Simulation summary

Task: estimate the MACE-MPA-0 (machine-learned potential) result for TiAlO3 [R3c].
Answer: unit-cell volume (hexagonal axes, Z = 6) 288.6 Å³

Q: What does PBEsol give for C15 NbCr2 [Fd-3m]?
A: The unit-cell volume (24 atoms) is 324.2 Å³.